Calculated properties

* ScGeSe (P4/nmm): DFT (r2SCAN) avg. Bader vol. (Sc) 11.0 Å³, avg. Bader vol. (Ge) 21.5 Å³, avg. Bader vol. (Se) 26.4 Å³
* LaSiF7 (P21/m): DFT (r2SCAN) avg. Bader vol. (La) 17.4 Å³, avg. Bader vol. (Si) 2.3 Å³, avg. Bader vol. (F) 13.8 Å³
* Ba3Rh2In4 (C2/m): DFT (r2SCAN) avg. Bader vol. (Ba) 29.4 Å³, avg. Bader vol. (Rh) 25.4 Å³, avg. Bader vol. (In) 32.3 Å³
* Sc4CoNi2Pt (R-3m): DFT (r2SCAN) avg. Bader vol. (Sc) 10.6 Å³, avg. Bader vol. (Co) 20.7 Å³, avg. Bader vol. (Ni) 19.7 Å³, avg. Bader vol. (Pt) 27.3 Å³